Simulation summary

Task: estimate the r²SCAN result for a (0001)-oriented SnNbS2 surface in P-3m1.
Answer: E_vac − E_F 6.12 eV

Q: What does r2SCAN+rVV10 give for the (001) surface of BaScSi in P4/nmm?
A: The E_vac − E_F is 2.59 eV.

Q: What does r²SCAN give for a (102)-oriented IrPtGe surface in Pnma?
A: The E_vac − E_F is 4.91 eV.

Task: estimate the PBE result for a sheet of NbWS4.
Answer: E_vac − E_F 5.96 eV

Q: What does r2SCAN+rVV10 give for the (331) surface of YO in Fm-3m?
A: The E_vac − E_F is 3.23 eV.

Q: What does r2SCAN+rVV10 give for the (001) surface of CsAu3Ga2Sb2 in P-4m2?
A: The E_vac − E_F is 2.06 eV.

Task: estimate the PBEsol+SOC result for a free-standing 2D crystal of Be2PI in R3m (number of layers: 3) (remark: doubtful).
Answer: E_vac − E_F 5.23 eV

Q: What does PBEsol give for a (100)-oriented TiNiGe surface in Pnma (12.4 Å thick film)?
A: The E_vac − E_F is 2.99 eV.